Calculations on Mn2InB2 (space group Cmmm) with GGA-PBE yield a volume of the conventional unit cell of 105.5 Å³ and a number of atoms in the cell of 10.
Calculations on tetragonal GeNb7 (space group I4/mmm) with PET-OMat-S (machine-learned potential) yield a unit cell volume (Z = 2) of 288.4 Å³.
Calculations on cubic ErLiNiSn (space group F-43m) with r²SCAN yield a unit cell volume (Z = 4) of 271.1 Å³ and a volume per atom of 16.94 Å³.
Calculations on MnPd5Ge (space group P4/mmm) with r²SCAN yield a unit-cell volume (7 atoms) of 108.5 Å³.
With r²SCAN, we obtain for tetragonal Cu5GaP (space group P4/mmm) a unit cell volume (7 atoms) of 89.11 Å³.
Calculations on orthorhombic Mg4PdY (space group Pmma) with MS2 yield a unit cell volume of 266.8 Å³, a number of formula units Z of 2 and a volume per atom of 22.23 Å³.
Calculations on orthorhombic AlLiO6Ti2 (space group Pmm2) with SevenNet-l3i5 (machine-learned potential) yield a cell volume V of 133.4 Å³ and a number of formula units Z of 1.
Calculations on tetragonal Ru4ScV3 (space group P4/mmm) with r²SCAN yield a unit-cell volume (Z = 1) of 112.1 Å³.
Calculations on monoclinic ordered Hg0.5Zn0.5S0.5Se0.5 (space group Cm) with PET-OMat-S (machine-learned potential) yield a unit cell volume of 402.3 Å³, a number of atoms in the cell of 16 and a volume per atom of 25.14 Å³.
Calculations on In2Al2Si3O10 (space group Fdd2) with r²SCAN yield a unit cell volume of 2256 Å³, a number of formula units Z of 8 and a volume per atom of 16.59 Å³.
With vdW-DF-cx, we obtain for orthorhombic Ba3Ho2P4S16 (space group Pbcn) a unit cell volume of 2404 Å³ and a number of atoms in the cell of 100.
With r²SCAN+SOC, we obtain for RbIn4I5 (space group I4/m) a unit cell volume (Z = 2) of 882.7 Å³.